Computed values

LiThNSe (R-3m) / r2SCAN+D4 / unit cell volume (hexagonal axes, Z = 6) 454.8 Å³
HfNb2CN2 (P3m1) / LDA / unit cell volume 65.83 Å³ / number of formula units Z 1
AgCuCdSiSe4 (I-4) / r²SCAN / unit cell volume (16 atoms) 383.5 Å³
SrCu<sub>2</sub>Zn<sub>9</sub> (I4<sub>1</sub>/amd) / r²SCAN / unit-cell volume 741.6 Å³ / number of formula units Z 4
Ti<sub>3</sub>FeRh<sub>2</sub> (P4/mmm) / r²SCAN / cell volume V 84.32 Å³ / number of formula units Z 1
PuCl3 (P63/m) / PET-OMat-S (machine-learned potential) / cell volume V (8 atoms) 205.4 Å³ / volume per atom 25.68 Å³
Ag2InAlTe4 (I-4) / r2SCAN+rVV10 / cell volume V 509.1 Å³ / number of formula units Z 2
HgZnSSe (R3m) / Stillinger-Weber (force field) / unit cell volume (hexagonal axes) 285.2 Å³ / number of formula units Z 3